First-principles data

crystal; space group; system; measured; theory; remark; result
Ga6Fe2Hf3; Pmmn, #59; -; -; r2SCAN meta-GGA; -; g(EF) 0.35 per eV per atom
beta-BeO; -; +3% equibiaxial strain in (100), other strain components zero; -; HSE06+BSE; -; extinction coefficient k at 193 nm 0.000
FeLiK2Cl6; Fm-3m, #225; -; -; r²SCAN+U; -; "formation energy relative to the convex hull 9 meV atom⁻¹; ρ 2.46 g cm⁻³"
Zn11PtZr; C2/m, #12; -; -; r2SCAN meta-GGA; -; "elastic modulus c44 81.0 GPa; elastic modulus c55 64.4 GPa; elastic modulus c66 55.3 GPa; elastic modulus c15 0.7 GPa; elastic modulus c25 2.3 GPa; elastic modulus c35 4.6 GPa"
Cs3B12H12Cl; R-3m, #166; -; -; r2SCAN meta-GGA; -; "Bader volume averaged over Cs sites 37.9 Å3; Bader volume averaged over B sites 6.7 Å3; Bader volume averaged over H sites 11.0 Å3; Bader volume averaged over Cl sites 39.6 Å3"
LuTi2Ga4; I4/mmm; -; -; r2SCAN meta-GGA; metallic, and in good metals electrons carry most of the heat; "K/G 1.62; longitudinal wave speed cL 5.05 km/s; vt 2.94 km/s; mean acoustic wave velocity 3.26 km/s; T_Debye 376 K; glass limit of κ_lat 0.91 W m⁻¹ K⁻¹"
InNi2La; Pmma, #51; -; -; DFT (PBEsol); -; average DOS within approximately ±0.2 eV of the Fermi level 0.551 states/eV per atom
Ga2HgF6; Fd-3m, #227; -; -; r²SCAN+rVV10; -; magnetization M 0.0 μ_B/atom
Ir2FeNb; P4/mmm, #123; -; -; r2SCAN meta-GGA; -; "electronic density of states N(EF) with SO coupling 0.45 per eV per atom; E_coh with spin-orbit coupling 6.39 eV per atom"
BiSb3S6; P21/m, #11; neutral Bi vacancy, Bi-rich; -; r²SCAN+rVV10; -; formation energy E_f 2.8 eV
V5CoO12; P1, #1; -; -; r²SCAN+U; -; "K/G 1.97; longitudinal wave speed cL 5.75 km/s; vt 3.17 km/s; mean acoustic wave velocity 3.53 km/s; T_Debye 442 K; glass limit of κ_lat 1.2 W m⁻¹ K⁻¹"
AuNiV2; P4/mmm, #123; -; -; r2SCAN meta-GGA; -; "modulus of rigidity 69.8 GPa; elastic modulus 183 GPa; Poisson's ratio (μ) 0.31; ρ 10.9 g cm⁻³; B 162 GPa; elastic anisotropy (universal index) 5.5"
AlZrSr2O6; Fm-3m, #225; -; -; DFT (PBEsol); -; "Poisson's ratio (Voigt–Reuss–Hill average) 0.271; polycrystalline longitudinal elastic wave velocity vl 7.314 km/s; transverse sound velocity vt of the polycrystalline aggregate 4.101 km/s; ΘD (elastic) 587.4 K"
UK2I4Br2; C2/m, #12; -; -; r²SCAN+U; -; "density of states effective mass for electrons 13 m_0; effective conduction band density of states (300 K) 1.2e+21 cm⁻³; energy distance to the next-lowest conduction band with the same spin orientation 0.00 eV; hole effective mass 4.8 m_0; density-of-states mass md* for holes 3.9 m_0; Nv at room temperature 2e+20 cm⁻³"
Fe2AgCsBr8; P-3, #147; -; -; r²SCAN+U+rVV10; -; site-averaged Fe spin moment (incl. induced contributions) 5 μB
C8H9ClN4O; P-1, #2; -; -; r²SCAN+rVV10; -; "average net Bader charge per C atom 0.55 e; average net Bader charge per H atom 0.31 e; average net Bader charge per O atom -1.15 e; average net Bader charge per N atom -1.32 e; average net Bader charge per Cl atom -0.76 e"
Al2Se2S; Cc, #9; -; -; r²SCAN+rVV10; -; atomic volume 24 A^3/atom
C10H9NO6Zn; P-1; -; -; r²SCAN+rVV10; -; "modulus of rigidity 9.9 GPa; elastic modulus 26.2 GPa; Poisson's ratio (μ) 0.32; ρ 1.98 g cm⁻³; B 16.2 GPa; elastic anisotropy (universal index) 9.3"
V2Fe4SrO12; R-3, #148; -; -; r²SCAN+U; -; atomic volume 12 A^3/atom
NiHfSi; Pnma, #62; -; -; r2SCAN meta-GGA; -; "average linear CTE at 100 K 4.6 ppm/°C; average linear CTE at 200 K 7.3 ppm/°C; average linear CTE at room temperature 8.2 ppm/°C; average linear CTE at 400 K 8.6 ppm/°C; average linear CTE at 500 K 8.8 ppm/°C; average linear CTE at 700 K 9.0 ppm/°C"
SnPtLu; P-62m, #189; -; -; r²SCAN with the coupling to phonons; -; electronic specific heat coefficient γ calculated with r2SCAN 2.55 mJ/(mol K²)
FeMn2Sr3O9; P-3m1, #164; at 300 kelvin; -; r²SCAN+U; -; "median mean free path (MFP) of heat-conducting phonons 16 nm; v_median of heat-carrying phonons 3.5 km/s; thermal-conductivity-weighted median phonon lifetime 5.2 ps"
Y5Au2Sn; I4/mcm; -; -; r2SCAN meta-GGA; -; "real permittivity ε′ at 633 nm -3.8; imaginary part of the relative permittivity at 633 nm 13"
La2NiRhO6; P21/c; -; -; HSE06 hybrid DFT; -; calculated direct gap Eg^dir 1.65 eV
(SiO2)0.833(GeO2)0.125(P2O5)0.042 glass; -; -; -; r²SCAN+rVV10; "a learned potential made the glass; the cells have voids; this method failed its lab check; its conductivities tend to be low"; "κAF at room temperature 0.795 W m⁻¹ K⁻¹; thermal diffusivity a (T = 300 K) 0.484 mm²/s"
GaMgAgF6; P-31c, #163; -; -; GW (G₀W₀@r²SCAN); -; calculated electronic band gap 6.6 eV
OsCaBaO6; P3, #143; -; -; MACE-MPA-0 (machine-learned potential); -; formation enthalpy -2.0 eV per atom
Y3CNS; P3m1, #156; wavelength: 850, thickness: 600, diameter: 5, bias: 1.2, gap: HSE06, bands: hse06; -; a photodiode's simulation (drift-diffusion, with HSE06's gap and carriers and r²SCAN's spectrum); -; "PD bandwidth 33.66 GHz; quantum efficiency at a wavelength of 850 nm 100 %; bandwidth × quantum efficiency 33.66 GHz; J_sat 20373.4 A/cm²"
GaCs5Br6; C2/m, #12; -; -; r²SCAN+rVV10; -; formation enthalpy -1.7 eV per atom
chalcopyrite CdSiAs2; -; -; formation enthalpy = -74.5 kJ/mol; HSE06 hybrid DFT; -; formation enthalpy -0.2 eV per atom
β-W(110)/cubic PbTiO3(110); -; -; -; r²SCAN+rVV10 with HSE06 band edges; this method failed a lab check: a barrier's change between two metals on one substrate; "Schottky barrier to the conduction band 0.24 eV; Schottky barrier to the valence band 2.47 eV"
MnK2Po2; Ibam, #72; -; -; r²SCAN+rVV10; -; average electron effective mass 0.30 m_0